| Formula | Symmetry | Method | Result |
|---|---|---|---|
| Ce3Ni4Si4 | Immm | r²SCAN | plasma frequency 2.38 eV; rms Fermi velocity 2.00 ×10⁵ m/s; resistivity times mean free path 19.6 ×10⁻¹⁶ Ω m²; lowest plasma frequency 1.42 eV; highest plasma frequency 2.90 eV; resistivity times mean free path along best axis 13.4 ×10⁻¹⁶ Ω m² |
| scandium niobium indium carbide (Sc$_{4}$Nb$_{2}$In$_{3}$C$_{3}$) | C2/c | r²SCAN | plasma frequency 2.95 eV; rms Fermi velocity 3.39 ×10⁵ m/s; resistivity times mean free path 21.3 ×10⁻¹⁶ Ω m²; lowest plasma frequency 1.29 eV; highest plasma frequency 3.61 eV; resistivity times mean free path along best axis 14.5 ×10⁻¹⁶ Ω m² |
| intermetallic YAgZn$_{11}$ | C2/m | r²SCAN | plasma frequency 5.55 eV; rms Fermi velocity 8.73 ×10⁵ m/s; resistivity times mean free path 14.7 ×10⁻¹⁶ Ω m²; lowest plasma frequency 5.00 eV; highest plasma frequency 6.46 eV; resistivity times mean free path along best axis 11.6 ×10⁻¹⁶ Ω m² |
| intermetallic Sc$_{3}$Cu$_{8}$ | C2/m | r²SCAN | plasma frequency 4.01 eV; rms Fermi velocity 4.38 ×10⁵ m/s; resistivity times mean free path 14.9 ×10⁻¹⁶ Ω m²; lowest plasma frequency 2.86 eV; highest plasma frequency 4.67 eV; resistivity times mean free path along best axis 11.3 ×10⁻¹⁶ Ω m² |
| barium platinum silicide (Ba$_{4}$PtSi$_{3}$) | Pmm2 | r²SCAN | plasma frequency 2.05 eV; rms Fermi velocity 3.16 ×10⁵ m/s; resistivity times mean free path 44.2 ×10⁻¹⁶ Ω m²; lowest plasma frequency 0.67 eV; highest plasma frequency 3.24 eV; resistivity times mean free path along best axis 19.4 ×10⁻¹⁶ Ω m² |
| Ca2Ni12P7 | P-6 | r²SCAN | plasma frequency 2.51 eV; rms Fermi velocity 2.03 ×10⁵ m/s; resistivity times mean free path 17.6 ×10⁻¹⁶ Ω m²; lowest plasma frequency 1.85 eV; highest plasma frequency 3.47 eV; resistivity times mean free path along best axis 10.1 ×10⁻¹⁶ Ω m² |
| intermetallic La$_{2}$Cu$_{3}$Al$_{5}$ | Ibam | r²SCAN | plasma frequency 3.99 eV; rms Fermi velocity 5.09 ×10⁵ m/s; resistivity times mean free path 16.9 ×10⁻¹⁶ Ω m²; lowest plasma frequency 3.85 eV; highest plasma frequency 4.23 eV; resistivity times mean free path along best axis 16.3 ×10⁻¹⁶ Ω m² |
| intermetallic SrLa$_{3}$Ni$_{8}$ | R3m | r²SCAN | plasma frequency 2.92 eV; rms Fermi velocity 2.91 ×10⁵ m/s; resistivity times mean free path 18.1 ×10⁻¹⁶ Ω m²; lowest plasma frequency 2.88 eV; highest plasma frequency 2.99 eV; resistivity times mean free path along best axis 17.3 ×10⁻¹⁶ Ω m² |
| intermetallic LaRuZn$_{2}$ | C2/c | r²SCAN | plasma frequency 3.41 eV; rms Fermi velocity 3.97 ×10⁵ m/s; resistivity times mean free path 18.4 ×10⁻¹⁶ Ω m²; lowest plasma frequency 2.60 eV; highest plasma frequency 4.41 eV; resistivity times mean free path along best axis 11.9 ×10⁻¹⁶ Ω m² |
| lanthanum palladium antimonide (LaPdSb$_{3}$) | Pbcm | r2SCAN+rVV10 | plasma frequency 3.11 eV; rms Fermi velocity 6.73 ×10⁵ m/s; resistivity times mean free path 38.1 ×10⁻¹⁶ Ω m²; lowest plasma frequency 0.86 eV; highest plasma frequency 3.84 eV; resistivity times mean free path along best axis 24.6 ×10⁻¹⁶ Ω m² |
| intermetallic Ta$_{3}$Fe$_{7}$NiPt | P3m1 | r²SCAN | plasma frequency 1.40 eV; rms Fermi velocity 0.96 ×10⁵ m/s; resistivity times mean free path 26.5 ×10⁻¹⁶ Ω m²; lowest plasma frequency 1.23 eV; highest plasma frequency 1.48 eV; resistivity times mean free path along best axis 24.0 ×10⁻¹⁶ Ω m² |
| intermetallic Co$_{7}$Pt | Fm$\bar{3}$m | r²SCAN | plasma frequency 6.14 eV; rms Fermi velocity 4.52 ×10⁵ m/s; resistivity times mean free path 8.68 ×10⁻¹⁶ Ω m²; spin polarisation of current 53 % |
| intermetallic ZrCo$_{4}$Pd | F$\bar{4}$3m | r²SCAN | plasma frequency 3.41 eV; rms Fermi velocity 2.31 ×10⁵ m/s; resistivity times mean free path 13.0 ×10⁻¹⁶ Ω m²; spin polarisation of current 45 % |
| intermetallic Hf$_{4}$ZnGa$_{10}$Al | P4mm | r²SCAN | plasma frequency 4.52 eV; rms Fermi velocity 7.75 ×10⁵ m/s; resistivity times mean free path 20.0 ×10⁻¹⁶ Ω m²; lowest plasma frequency 3.17 eV; highest plasma frequency 5.07 eV; resistivity times mean free path along best axis 15.9 ×10⁻¹⁶ Ω m² |
| intermetallic Sc$_{3}$Pd$_{2}$Ag$_{4}$ | C2/c | r²SCAN | plasma frequency 2.65 eV; rms Fermi velocity 3.06 ×10⁵ m/s; resistivity times mean free path 24.1 ×10⁻¹⁶ Ω m²; lowest plasma frequency 2.39 eV; highest plasma frequency 2.80 eV; resistivity times mean free path along best axis 20.6 ×10⁻¹⁶ Ω m² |
| hafnium titanium indium boride (Hf$_{2}$TiInB) | P4/mmm | r²SCAN | plasma frequency 0.97 eV; rms Fermi velocity 2.52 ×10⁵ m/s; resistivity times mean free path 145 ×10⁻¹⁶ Ω m²; lowest plasma frequency 0.73 eV; highest plasma frequency 1.07 eV; resistivity times mean free path along best axis 127 ×10⁻¹⁶ Ω m² |